K₃O₈TmV₂ in #164 / r2SCAN / elastic constant (C11) 125 GPa / elastic constant (C12) 33.1 GPa / elastic constant (C13) 19.0 GPa / elastic constant (C33) 84.2 GPa / elastic constant (C44) 16.1 GPa / elastic constant (C14) -6.7 GPa
Cr₂F₁₂Mg in #2 / r²SCAN+U+rVV10 / energy above hull 0.0 meV/atom / density 3.36 g/cm³
Ba₂PdPt₂ in #71 / r2SCAN / field gradient Vzz (Ba) -10.4 ×10²¹ V/m² / field gradient's asymmetry (Ba) 0.76 / quadrupole coupling size (Ba) 59.4 MHz / highest NQR line (Ba) 32.5 MHz / field gradient Vzz (Pd) 9.74 ×10²¹ V/m² / field gradient's asymmetry (Pd) 0.90
Cu2HgSiS4 in Pmn21, holes / r²SCAN + spin-orbit coupling (remark: The undoped crystal's own electrons and holes change the coefficient by 10 μV/K or more up to 10¹⁸ per cm³ at 600 K and up to 10¹⁹ at 900 K, and the second set's often at heavier doping and lower temperature too. Those values, of which some even have their sign reversed, hang on the gap, and on giving electrons and holes the same relaxation time. r2SCAN usually makes a gap too narrow. HSE06 gives these bands a gap of 1.64 eV) / Seebeck coefficient at 900 K (doping 1e+18 per cm³) -105 μV/K / Seebeck coefficient at 900 K (doping 1e+19 per cm³) 511 μV/K / Seebeck coefficient at 900 K (doping 1e+20 per cm³) 366 μV/K / Seebeck coefficient at 900 K (doping 1e+21 per cm³) 186 μV/K
δ1-lithium zinc orthophosphate(100) surface, top layer LiZnO₂, then O, from the bulk band edges / r2SCAN / surface electron affinity 2.22 eV
AgLa₂Sn₄Zn₃ in #115 / r2SCAN / states at the Fermi level per eV per atom of its element (La 5d) 0.34 / states at the Fermi level per eV per atom of its element (La 4f) 0.16 / states at the Fermi level per eV per atom of its element (Ag 4d) 0.035 / states at the Fermi level per eV per atom of its element (Zn 3d) 0.007 / states at the Fermi level per eV per atom of its element (Sn 5s) 0.035 / states at the Fermi level per eV per atom of its element (Sn 5p) 0.22
GaIn₇O₁₂ in #15, electrons as charge carriers / r²SCAN + spin-orbit coupling / Seebeck coefficient at 900 K (doping 1e+18 per cm³) -438 μV/K / Seebeck coefficient at 900 K (doping 1e+19 per cm³) -245 μV/K / Seebeck coefficient at 900 K (doping 1e+20 per cm³) -90 μV/K
GaLiRb₂Sb₂ in #72 / r²SCAN+rVV10 shifted to the HSE06 gap / refractive index at long wavelengths 2.87 / electronic permittivity 8.24 / refractive index at 589 nm 3.44 / birefringence at long wavelengths 0.306 / birefringence at 589 nm 0.639 / onset of direct absorption at 1 per μm 1.55 eV
cubic double perovskite strontium zinc tungstate / r2SCAN / shear modulus 73.5 GPa / Young's modulus 190 GPa / Poisson ratio 0.29 / density 6.90 g/cm³ / hydrostatic bulk modulus 154 GPa / universal anisotropy index 0.11
aluminate sodalite Al₆Ca₄O₁₂Te / r²SCANh / volume 16.6 Å³/atom
Al₃Ru₄W(100) surface in #139, slab thickness = 8.5 Å / PBEsol / density of states within about 0.2 eV of the Fermi level 0.646 states/eV per atom
AlAuBr₅ in #15 / r²SCAN+rVV10 / colour CIELAB (L*) 38 / colour CIELAB (a*) 13 / colour CIELAB (b*) -3 / colour CIELAB (C*) 14
F₆Tl₃W in #12 / r²SCAN+U / sizes of spin moments (with spin-orbit coupling, W) 1.48 μB / net spin moment (with spin-orbit coupling) 2.96 μB per formula unit
BaTh(PO4)2 in C2/c, at 600 K / r2SCAN / lattice thermal conductivity within one 100 nm grain (a) 0.69 W/(m K) / lattice thermal conductivity within one 100 nm grain (b) 1.1 W/(m K) / lattice thermal conductivity within one 100 nm grain (c) 0.96 W/(m K)
Ta6Al7 in R-3m / EAM (force field) / shear modulus (Hill average) 33.71 GPa / Young's modulus (Hill average) 92.85 GPa / elastic constant C11 174.3 GPa / elastic constant C12 105.3 GPa / elastic constant C13 100.0 GPa / elastic constant C33 174.9 GPa
Al₄La₂Pt₃Rh in #115 / r2SCAN / reflectance (450 nm) 49 % / reflectance (550 nm) 53 % / reflectance (633 nm) 56 % / reflectance (650 nm) 57 %
PaS2I in Pmmn, at 600 K / r²SCAN+rVV10 / frequency below which heat is carried in 100 nm grains (50%) 50 cm-1 / frequency below which heat is carried in 100 nm grains (90%) 214 cm-1
AsLaO in #11 / r2SCAN / elastic constant (C11) 127 GPa / elastic constant (C12) 51.7 GPa / elastic constant (C13) 59.6 GPa / elastic constant (C22) 116 GPa / elastic constant (C23) 33.5 GPa / elastic constant (C33) 68.4 GPa
SrRhZn in Pnma / r2SCAN / field gradient Vzz (Zn) 2.72 ×10²¹ V/m² / field gradient's asymmetry (Zn) 0.35 / quadrupole coupling size (Zn) 8.03 MHz / highest NQR line (Zn) 2.36 MHz
AlGaNbTi in #47, -1% (100) biaxial strain / HSE06 (remark: doubtful: the k-mesh, or the interpolation on it, may be too coarse) / density of states within about 0.2 eV of the Fermi level 0.383 states/eV per atom
potassium pentachlorooxomolybdate(V) (K₂MoOCl₅) in #107, [100] axis strained uniaxially by -2% / r2SCAN / magnetic moment 0.11 μB/atom
In4NP3 in P3m1 / GFN1-xTB (tight binding) / lowest optical phonon at the zone centre (negative if imaginary) 35.08 cm⁻¹
Pb2Cu2O7 in Fd-3m / r²SCAN+U / net moment per magnetic atom with spins free to turn 0.00 μB
AuGa₆La in #123, -1% (100) biaxial strain / PET-OMat-S (machine-learned potential) / lowest optical phonon at the zone centre (negative if imaginary) 42.40 cm⁻¹
AlGaLaPt₂ in #119 / r2SCAN / resistivity times mean free path along worst axis 22.4 ×10⁻¹⁶ Ω m²
defect chalcopyrite cadmium gallium telluride / r²SCAN+rVV10 / bulk modulus 33 GPa
glassy (HfO₂)₀.₆₅₈(Al₂O₃)₀.₂₄₂(TiO₂)₀.₀₉₉ / r²SCAN+rVV10 (remark: a learned potential made the glass) / density 7.09 g/cm³
CaCl₈Pb₂Sn in #10 / r²SCAN+rVV10 / mean Bader basin volume (Ca) 13.4 Å³ / mean Bader basin volume (Pb) 24.2 Å³ / mean Bader basin volume (Sn) 22.6 Å³ / mean Bader basin volume (Cl) 34.0 Å³
InO₃Si in #162 / r2SCAN / formation energy -2.37 eV/atom
FeMg₂Rh₄Ti in #123 / r2SCAN / elastic constant (C11) 293 GPa / elastic constant (C12) 114 GPa / elastic constant (C13) 119 GPa / elastic constant (C33) 285 GPa / elastic constant (C44) 91.0 GPa / elastic constant (C66) 83.0 GPa
Pm-3n Mo₃Ga (110)/I4₁md NbP (001), lattice match 2 / r²SCAN+rVV10 / shortest distance across 2.46 Å
Bi₂OS₂ in #36 / HSE06 + spin-orbit coupling / undoped Seebeck coefficient with scattering by density of states (900 K) -552 μV/K